First-principles data

Within DFT-r2SCAN, La3Zn3Al2 (Cmcm) is found to have a total spin moment of 0.00 μB per formula unit.
Within DFT-r2SCAN, Sr2Mn2CP2 (C2/m) is found to have a total spin moment of 0.00 μB per formula unit.
Within PBE+U, orthorhombic Cr2O3F (Pmc2_1) is found to have a total spin moment of 5.00 μB per formula unit.
Within r2SCAN+rVV10, tetragonal HgCd3In8Se16 (P-4m2) is found to have a total spin moment of 0.00 μB per formula unit.
Within r2SCAN+rVV10, trigonal HfBBi (P-3m1) is found to have a total spin moment of 0.00 μB per formula unit.
Within r2SCAN+U, tetragonal SrCrF4 (I4/mcm) (remark: the magnetic order is undecided) is found to have a total spin moment of 4.00 μB per formula unit.
Within r2SCAN+U, orthorhombic Cd3MnO4 (Pmn2_1) (remark: the magnetic order is undecided) is found to have a total spin moment of 0.00 μB per formula unit.
Within DFT-r2SCAN, Fe2MnGa (P4/mmm) is found to have a total spin moment of 8.15 μB per formula unit.
Within r2SCAN+rVV10, CsPd2Bi4 (P4/mmm) is found to have a total spin moment of 0.00 μB per formula unit.
VMnIr2 (P4/mmm) was studied in PBEsol+SOC (remark: doubtful; other calculations of this phase find no net moment), where its total spin moment equals 1.56 μB per formula unit.
Within DFT-r2SCAN, anti-Ruddlesden-Popper Sr4Sb2O is found to have a total spin moment of 0.00 μB per formula unit.
NiZn5As4 (P-42m) was studied in DFT-r2SCAN, where its total spin moment equals 0.00 μB per formula unit.
Within DFT-PBE, 1T-IrTe2 is found to have a total spin moment of 0.00 μB per formula unit.
Ca3EuN2H2 (R-3m) was studied in DFT-r2SCAN (remark: the magnetic order is undecided), where its total spin moment equals 6.98 μB per formula unit.
monoclinic Cs8S11 (Pm) was studied in r2SCAN+rVV10, where its total spin moment equals 0.00 μB per formula unit.
In3Sb2Te3 (R-3m) was studied in r2SCAN+rVV10, where its total spin moment equals 0.00 μB per formula unit.